Formula	Space group	Functional	589 nm reflectivity [%]	Refractive index at 589 nm	589 nm extinction coefficient	Refractive index at 193 nm
tetragonal Ga₅N₃As₂	I4/mmm	PBEsol	49.81	2.955	2.813	1.397